Computed values

[LDA] AlNb2Mo (space group Fm-3m): unit-cell volume = 257.4 Å³, number of formula units Z = 4
[PET-MAD-S 1.6 (machine-learned potential)] PtPd3Ge4 (space group Pm): unit cell volume (8 atoms) = 130.1 Å³, volume per atom = 16.26 Å³
[GGA-PBEsol] In2GaN2Sb (space group P3m1): unit cell volume (Z = 1) = 110.5 Å³
[GGA-PBE] antiferrodistortive SrTiO3: unit cell volume = 243.6 Å³, number of formula units Z = 4
[r²SCAN] Sr4Th3UN8 (space group R-3m): unit cell volume (hexagonal axes, Z = 3) = 850.6 Å³
[MACE-MPA-0 (machine-learned potential)] Li4NbO4 (space group I4/m): conventional cell volume = 197.2 Å³, number of atoms in the cell = 18
[LDA] CoNiW2P4 (space group P-3m1): unit cell volume = 102.8 Å³, number of atoms in the cell = 8, volume per atom = 12.85 Å³
[HSE] Ba8CaSe3Te6 (space group P31m): cell volume (18 atoms) = 719.1 Å³
[PET-OMat-S (machine-learned potential)] Ir3NiSi4 (space group R3): unit cell volume (hexagonal axes, 24 atoms) = 315.6 Å³
[PET-OMat-S (machine-learned potential)] stannite Cu2CdSiTe4 (space group I-42m): cell volume (16 atoms) = 458.9 Å³
[r²SCAN] Ca2P2S6 (space group P2_1/c): unit-cell volume (20 atoms) = 443.0 Å³
[r2SCAN+U] Mn3Ta6O11 (space group P-3m1): unit cell volume (Z = 1) = 235.6 Å³
[HSE] NaLuW2O8 (space group C2/c): volume of the conventional unit cell = 878.4 Å³, number of atoms in the cell = 48
[r²SCAN] Zn2Cd2Se2TeS (space group P1): unit cell volume (8 atoms) = 209.0 Å³
[r2SCAN+rVV10] C11H12OS2 (space group P-1): unit cell volume (52 atoms) = 527.3 Å³, volume per atom = 10.14 Å³
[r²SCAN] garnet-type Sr3Sc2Ge3O12: unit cell volume = 2102 Å³, number of formula units Z = 8
[r²SCAN] AlGaN2 (space group P-4m2): unit cell volume = 87.15 Å³, number of atoms in the cell = 8
[r2SCAN+D3(BJ)] Nb4Se7S (space group R3m): unit cell volume (hexagonal axes, 36 atoms) = 784.2 Å³
[r²SCAN] SrPt5Ge2 (space group Immm): unit cell volume (Z = 2) = 283.8 Å³
[MACE-MPA-0 (machine-learned potential)] HfInS2 (space group R-3m): unit cell volume (hexagonal axes) = 317.6 Å³, number of atoms in the cell = 12
[r²SCAN] IrGaGe3 (space group P3_121): cell volume V (Z = 3) = 261.8 Å³
[r2SCAN+SOC] Y2Cu3AlGa (space group Cm): unit cell volume = 252.0 Å³, number of formula units Z = 2
[HSE] TaWN2 (space group Cmc2_1): cell volume V = 165.5 Å³, number of atoms in the cell = 16, volume per atom = 10.35 Å³
[r2SCAN+rVV10] KIn3As2Se2 (space group I-4m2): unit-cell volume = 462.7 Å³, number of atoms in the cell = 16
[GGA-PBEsol] La2NiSb2 (space group P6_3/mmc): unit-cell volume (Z = 2) = 270.1 Å³, volume per atom = 27.01 Å³
[r²SCAN] TaNbPd2 (space group P4mm): unit-cell volume (4 atoms) = 65.88 Å³, volume per atom = 16.47 Å³
[r2SCAN+rVV10] Ca10V6O25 (space group P-6): unit cell volume = 576.1 Å³, number of atoms in the cell = 41, volume per atom = 14.05 Å³
[MACE-MPA-0 (machine-learned potential)] In2Ga4ScAlO12 (space group P1) (remark: doubtful: it relaxed to a cell whose proportions differ from the given one's by over 8%): unit-cell volume = 237.9 Å³, number of atoms in the cell = 20
[GGA-PBE] Mo2Ni (space group Fm-3m): cell volume V (12 atoms) = 190.4 Å³
[r²SCAN] FeIn2 (space group P4/mmm): unit cell volume (3 atoms) = 62.34 Å³
[r²SCAN] U2Fe2Sn (space group P4/mbm): cell volume = 188.3 Å³, number of formula units Z = 2
[MACE-MPA-0 (machine-learned potential)] rhombohedral BiFeO3 (space group R3c): conventional cell volume (hexagonal axes) = 394.0 Å³, number of formula units Z = 6